Computed values

AgSO3F (P21), holes
functional: r2SCAN with spin–orbit coupling
remark: The holes are so heavy that they may hop rather than move in bands, which the calculation assumes
(PF/τ)_max (300 K): 8.7 ×10¹⁰ W/(m K² s)
(PF/τ)_max (600 K): 10 ×10¹⁰ W/(m K² s)

wurtzite-stannite Cu2CdSiSe4, positive charge carriers (holes)
functional: HSE06 with spin–orbit coupling
maximum S²σ/τ at 300 K for abs(S) ≥ 100 μV/K: 5.2 ×10¹⁰ W/(m K² s)

chalcopyrite GaAs0.5P0.5, positive charge carriers (holes)
functional: HSE06 with spin–orbit coupling
maximum S²σ/τ at 300 K for abs(S) ≥ 100 μV/K: 8.3 ×10¹⁰ W/(m K² s)
maximum S²σ/τ at 600 K for abs(S) ≥ 100 μV/K: 34 ×10¹⁰ W/(m K² s)

monoclinic SrAl2GeO6 (C2/c, No. 15), n-type carriers
functional: HSE06 with spin–orbit coupling
(PF/τ)_max (300 K): 2.8 ×10¹⁰ W/(m K² s)
(PF/τ)_max (600 K): 7.6 ×10¹⁰ W/(m K² s)
(PF/τ)_max (900 K): 14 ×10¹⁰ W/(m K² s)

triclinic selenium disulfide (P1, No. 1), n-type carriers
functional: HSE06 with spin–orbit coupling
(PF/τ)_max (300 K): 10 ×10¹⁰ W/(m K² s)
(PF/τ)_max (600 K): 30 ×10¹⁰ W/(m K² s)
(PF/τ)_max (900 K): 46 ×10¹⁰ W/(m K² s)

SiNF (Pmn21), holes
functional: HSE06 with spin–orbit coupling
(PF/τ)_max (300 K): 10 ×10¹⁰ W/(m K² s)
(PF/τ)_max (600 K): 28 ×10¹⁰ W/(m K² s)
(PF/τ)_max (900 K): 46 ×10¹⁰ W/(m K² s)

w-boron arsenide, positive charge carriers (holes)
functional: r2SCAN with spin–orbit coupling
maximum S²σ/τ at 300 K for abs(S) ≥ 100 μV/K: 3.3 ×10¹⁰ W/(m K² s)
maximum S²σ/τ at 900 K for abs(S) ≥ 100 μV/K: 26 ×10¹⁰ W/(m K² s)

BaLaAuTe2S (Cmcm), holes
functional: r2SCAN with spin–orbit coupling
remark: The undoped crystal's own electrons and holes change the coefficient by 10 μV/K or more up to 10¹⁸ per cm³ at 900 K, and the second set's often at heavier doping and lower temperature too. Those values hang on the gap, and on giving electrons and holes the same relaxation time. r2SCAN usually makes a gap too narrow
maximum S²σ/τ at 300 K for abs(S) ≥ 100 μV/K: 4.0 ×10¹⁰ W/(m K² s)
maximum S²σ/τ at 600 K for abs(S) ≥ 100 μV/K: 20 ×10¹⁰ W/(m K² s)

monoclinic SrSi7N10 (Pc, No. 7), positive charge carriers (holes)
functional: r2SCAN with spin–orbit coupling
(PF/τ)_max (300 K): 8.8 ×10¹⁰ W/(m K² s)
(PF/τ)_max (600 K): 15 ×10¹⁰ W/(m K² s)
(PF/τ)_max (900 K): 17 ×10¹⁰ W/(m K² s)

monoclinic RhV3O9 (C2/c, No. 15), n-type carriers
functional: r2SCAN with spin–orbit coupling
remark: The undoped crystal's own electrons and holes change the coefficient by 10 μV/K or more up to 10¹⁹ per cm³ at 900 K, and the second set's often at heavier doping and lower temperature too. Those values hang on the gap, and on giving electrons and holes the same relaxation time. r2SCAN usually makes a gap too narrow. HSE06 gives these bands a gap of 2.19 eV
(PF/τ)_max (300 K): 8.8 ×10¹⁰ W/(m K² s)
(PF/τ)_max (600 K): 19 ×10¹⁰ W/(m K² s)
(PF/τ)_max (900 K): 25 ×10¹⁰ W/(m K² s)

rhombohedral HfSnO3 (R-3, No. 148), positive charge carriers (holes)
functional: HSE06 with spin–orbit coupling
(PF/τ)_max (300 K): 3.0 ×10¹⁰ W/(m K² s)
(PF/τ)_max (600 K): 8.1 ×10¹⁰ W/(m K² s)
(PF/τ)_max (900 K): 14 ×10¹⁰ W/(m K² s)

tetragonal Cs2PdI2Cl4 (I4/mmm, No. 139), n-type carriers
functional: HSE06 with spin–orbit coupling
maximum S²σ/τ at 300 K for abs(S) ≥ 100 μV/K: 20 ×10¹⁰ W/(m K² s)

Sr3SeS2 (Immm), electrons
functional: r2SCAN with spin–orbit coupling
(PF/τ)_max (300 K): 10 ×10¹⁰ W/(m K² s)
(PF/τ)_max (600 K): 28 ×10¹⁰ W/(m K² s)
(PF/τ)_max (900 K): 49 ×10¹⁰ W/(m K² s)

orthorhombic Bi2GeO5 (Cmc21, No. 36), n-type carriers
functional: r2SCAN with spin–orbit coupling
(PF/τ)_max (300 K): 4.0 ×10¹⁰ W/(m K² s)
(PF/τ)_max (600 K): 11 ×10¹⁰ W/(m K² s)
(PF/τ)_max (900 K): 18 ×10¹⁰ W/(m K² s)

monoclinic Mg2TiTa2N6 (C2/m, No. 12), n-type carriers
functional: r2SCAN with spin–orbit coupling
remark: The undoped crystal's own electrons and holes change the coefficient by 10 μV/K or more up to 10¹⁸ per cm³ at 900 K, and the second set's often at heavier doping and lower temperature too. Those values hang on the gap, and on giving electrons and holes the same relaxation time. r2SCAN usually makes a gap too narrow. HSE06 gives these bands a gap of 1.65 eV
(PF/τ)_max (300 K): 11 ×10¹⁰ W/(m K² s)
(PF/τ)_max (600 K): 34 ×10¹⁰ W/(m K² s)
(PF/τ)_max (900 K): 58 ×10¹⁰ W/(m K² s)

orthorhombic MgSnAsP (I212121, No. 24), positive charge carriers (holes)
functional: HSE06 with spin–orbit coupling
(PF/τ)_max (300 K): 11 ×10¹⁰ W/(m K² s)
(PF/τ)_max (600 K): 37 ×10¹⁰ W/(m K² s)
(PF/τ)_max (900 K): 64 ×10¹⁰ W/(m K² s)